We ran TM on rhombohedral ScIn3AlN5 [#160] and found that its electron effective mass is 0.12 m_e.
We ran r²SCAN on hexagonal Hf6AgAs2 [#189] and found that its shear modulus is 66.9 GPa, its Young's modulus is 173 GPa, its Poisson ratio is 0.29, its density is 12.5 g/cm³, its hydrostatic bulk modulus is 138 GPa and its universal anisotropy index is 0.51.